Computed values

GaB3N2P2, freestanding sheet, uniaxially strained in-plane by +2%, normal to a shortest lattice vector by LAK (remark: doubtful) -> EA 3.33 eV
strontium manganese molybdenum oxide (Sr2MnMoO6) [P21/c, #14], (010) face, outermost layer O, subsurface O, from the bulk band edges by HSE06 hybrid DFT -> surface EA 3.59 eV